formula, space group, case, functional, remark, result
double perovskite cesium sodium indium chloride, -, (110) surface, r²SCAN, -, surface energy 0.24 J/m2
Ca2SeS, R-3m, electrons, r²SCAN + SOC, -, Seebeck coefficient at 600 K (doping 1e+18 per cm³) -590 μV/K; Seebeck coefficient at 600 K (doping 1e+19 per cm³) -392 μV/K; Seebeck coefficient at 600 K (doping 1e+20 per cm³) -203 μV/K; Seebeck coefficient at 600 K (doping 1e+21 per cm³) -65 μV/K
K2Rh3S4, Fmmm, -, HSE06, -, calculated band gap 1.19 eV
ZnPo, F-43m, -, "the study of doping limits (r²SCAN, against HSE06's band edges)", -, n-type doping limit below the conduction-band bottom -0.70 eV; p-type doping limit above the valence-band top -0.42 eV
NaLiTiCl6, R-3, -, r²SCAN+rVV10, -, bulk modulus 22 GPa
melt-quenched amorphous Hf0.82Zr0.1La0.08O0.94N0.68, -, -, r²SCAN+rVV10, a learned potential made the glass, Cahill-Pohl minimum thermal conductivity at 300 K 0.90 W/(m K); Cahill-Pohl minimum thermal conductivity at high temperature 1.0 W/(m K); longitudinal speed of sound 4.93 km/s; transverse speed of sound 2.56 km/s
YNi2Ga, Pmma, -, r²SCAN, -, states at the Fermi level 0.51 per eV per atom
ordered CdGeSb1.5P0.5, C2, -, r²SCAN, -, density 5.481 g/cm³; mean distance to the nearest neighbour 2.527 Å; lattice constant a 13.31 Å; lattice constant b 6.286 Å; lattice constant c 6.191 Å; β of the conventional cell 116.4 °